- Ni2In3Sn (Pn-3m): SevenNet-l3i5 (machine-learned potential) unit-cell volume (Z = 2) 241.7 Å³
- Hf2GaN (R3m): PBEsol unit cell volume (hexagonal axes) 182.0 Å³, number of formula units Z 3
- GaAl2B28 (P1): r2SCAN volume of the conventional unit cell 489.2 Å³, number of atoms in the cell 62
- Ir2Rh3Pt2 (P-1): HSE06 volume of the conventional unit cell (Z = 1) 98.50 Å³
- Ni3Ga2Al (P4/mmm): r2SCAN volume of the unit cell 71.10 Å³, number of atoms in the cell 6
- HfCoSi (Pnma): r2SCAN cell volume V 172.0 Å³, number of formula units Z 4
- MgZn4Se2STe2 (Cm): HSE06 volume of the conventional unit cell (20 atoms) 507.2 Å³
- Cd2Zn3Se5 (I-4m2): r²SCAN+D3(BJ) unit cell volume (20 atoms) 492.6 Å³
- CaMg2 (P63/mmc): rev-vdW-DF2 cell volume V (12 atoms) 333.4 Å³
- FeCo2Ni2Pd3 (Pm): MACE-MPA-0 (machine-learned potential) unit cell volume (Z = 1) 104.0 Å³
- Ga2InNSb2 (Imm2): PET-MAD-S 1.6 (machine-learned potential) volume of the conventional unit cell 281.7 Å³, number of atoms in the cell 12, volume per atom 23.47 Å³
- BaSnV2O8 (P-3m1): PBEsol unit cell volume 194.8 Å³, number of formula units Z 1
- CoCuSn2 (Pnnm): SevenNet-0 (machine-learned potential) volume of the unit cell 145.4 Å³, number of atoms in the cell 8, volume per atom 18.18 Å³
- BaZn3O4 (I4/mcm): r2SCAN unit cell volume (32 atoms) 538.9 Å³
- Li2MgBr4 (Cmmm): r2SCAN volume of the unit cell (Z = 2) 328.1 Å³, volume per atom 23.43 Å³
- zinc blende tin carbide (F-43m): PET-OMAD-S (machine-learned potential) unit cell volume (8 atoms) 127.5 Å³
- YMg3AsP2 (R3m): r²SCAN+rVV10 unit cell volume (hexagonal axes) 440.6 Å³, number of formula units Z 3
- Zr3Pd12Al (P4/mmm): r2SCAN cell volume 249.8 Å³, number of formula units Z 1
- BaPt5 (P6/mmm): HSE12s volume of the unit cell 114.7 Å³, number of atoms in the cell 6
- scandium(III) sulfide (P21/m): PET-OMat-S (machine-learned potential) unit-cell volume 220.7 Å³, number of atoms in the cell 10
- Sr2RhPtAl4 (Amm2): r2SCAN volume of the unit cell 356.2 Å³, number of atoms in the cell 16, volume per atom 22.26 Å³
- CdGaAsS (R3m): HSE06 unit-cell volume (hexagonal axes) 288.8 Å³, number of atoms in the cell 12
- AuSb (Cmcm): PET-MAD-S 1.6 (machine-learned potential) unit cell volume (Z = 4) 201.2 Å³, volume per atom 25.15 Å³
- MoZrTa2Si2 (Fmm2): r²SCAN+SOC conventional cell volume (24 atoms) 392.3 Å³
- Rb2CsTeH (P4/mmm): r2SCAN volume of the unit cell 187.8 Å³, number of atoms in the cell 5
- ZnAl2SiN4 (Cmc21): r2SCAN unit cell volume 330.6 Å³, number of atoms in the cell 32
- Pt2CuAl5 (Pm): PBEsol unit cell volume 116.9 Å³, number of atoms in the cell 8
- Ba16Ag8Sc7AlO32 (I4/mmm): r2SCAN conventional cell volume (128 atoms) 2248 Å³, volume per atom 17.56 Å³
- LaB2C2 (P4/mbm): r2SCAN volume of the conventional unit cell (Z = 2) 116.2 Å³, volume per atom 11.62 Å³
- Sn3InO (Pm-3m): PBEsol conventional cell volume (Z = 1) 112.8 Å³
- Gd4N3H2F (R3m): r2SCAN volume of the conventional unit cell (hexagonal axes) 405.6 Å³, number of atoms in the cell 30
- Ge3Sn3N8 (Pm): PBE volume of the conventional unit cell 210.7 Å³, number of atoms in the cell 14